First-principles data

r2SCAN predicts that Au2Nb2Rh in Immm, No. 71 has a Nb-site V_zz of 1.45 ×10²¹ V/m², an absolute value of the nuclear quadrupole coupling constant of niobium of 11.2 MHz, a highest nuclear quadrupole resonance frequency of niobium of 1.86 MHz, a Rh-site V_zz of -3.17 ×10²¹ V/m² and a Rh quadrupolar asymmetry parameter η_Q of 0.89.
r2SCAN gives Gd4O19Ru6 in I23, No. 197 a Gd-site V_zz of 2.22 ×10²¹ V/m², a Gd quadrupolar asymmetry parameter η_Q of 0.00, an absolute value of the nuclear quadrupole coupling constant of gadolinium of 68.1 MHz, a highest nuclear quadrupole resonance frequency of gadolinium of 34.1 MHz, a Ru-site V_zz of -11.9 ×10²¹ V/m² and a Ru quadrupolar asymmetry parameter η_Q of 0.35.
r2SCAN predicts that LaO6PtSr2 in Fm-3m, No. 225 has a Sr-site V_zz of 0.00 ×10²¹ V/m², a La-site V_zz of 0.00 ×10²¹ V/m², a Pt-site V_zz of 0.00 ×10²¹ V/m², an O-site V_zz of 7.72 ×10²¹ V/m², an O quadrupolar asymmetry parameter η_Q of 0.00 and an absolute value of the nuclear quadrupole coupling constant of oxygen of 4.78 MHz.
r2SCAN predicts that Pt2SiTi in Cmcm, No. 63 has a Ti-site V_zz of 1.49 ×10²¹ V/m², a Ti quadrupolar asymmetry parameter η_Q of 0.08, an absolute value of the nuclear quadrupole coupling constant of titanium of 8.88 MHz, a highest nuclear quadrupole resonance frequency of titanium of 1.90 MHz and a Si-site V_zz of -0.40 ×10²¹ V/m².
r2SCAN gives Co2MgSc2 in Immm, No. 71 a Sc-site V_zz of -1.81 ×10²¹ V/m², a Sc quadrupolar asymmetry parameter η_Q of 0.27, an absolute value of the nuclear quadrupole coupling constant of scandium of 9.62 MHz, a highest nuclear quadrupole resonance frequency of scandium of 2.05 MHz, a Mg-site V_zz of 2.55 ×10²¹ V/m² and a Mg quadrupolar asymmetry parameter η_Q of 0.44.
r2SCAN predicts that ordered Ta0.8Nb0.2Ru in P4/mmm, No. 123 has a Nb-site V_zz of -1.11 ×10²¹ V/m², a Nb quadrupolar asymmetry parameter η_Q of 0.00, an absolute value of the nuclear quadrupole coupling constant of niobium of 8.60 MHz and a highest nuclear quadrupole resonance frequency of niobium of 1.43 MHz.
r2SCAN+rVV10 gives BaBiIn2 in P4/mmm, No. 123 a Ba-site V_zz of 3.06 ×10²¹ V/m², a Ba quadrupolar asymmetry parameter η_Q of 0.00, an absolute value of the nuclear quadrupole coupling constant of barium of 17.5 MHz, a highest nuclear quadrupole resonance frequency of barium of 8.74 MHz, an In-site V_zz of -7.00 ×10²¹ V/m² and an In quadrupolar asymmetry parameter η_Q of 0.54.
r2SCAN predicts that AsNNi2Sr in Cmcm, No. 63 has a Sr-site V_zz of -5.73 ×10²¹ V/m², a Sr quadrupolar asymmetry parameter η_Q of 0.77, an absolute value of the nuclear quadrupole coupling constant of strontium of 42.3 MHz, a highest nuclear quadrupole resonance frequency of strontium of 6.70 MHz, a Ni-site V_zz of -2.37 ×10²¹ V/m² and a Ni quadrupolar asymmetry parameter η_Q of 0.70.